At the MACE-MPA-0 (machine-learned potential) level, Cu₂LaAs₂ (space group Fmmm, No. 69) shows a cell volume of 377.4 Å³ and a number of formula units Z of 4. At the r2SCAN meta-GGA level, Zn₃Sr₂Ge₅ (space group P-4m2, No. 115) shows a cell volume (Z = 1) of 212.6 Å³.